Calculated properties

HfNb2TiC4 [C2/m] was studied in DFT-PBEsol, where its cell volume equals 176.6 Å³ and its number of formula units Z equals 2.
Within DFT (LDA), Ni3AgAl2 [P4/mmm] is found to have a cell volume V (6 atoms) of 71.60 Å³.